Computed values

1. MgCr₃(SO₄)₃(SeO₄)₃ (space group P1): r²SCAN+U distance to the convex hull 10 meV atom⁻¹, mass per unit volume 3.33 g/cc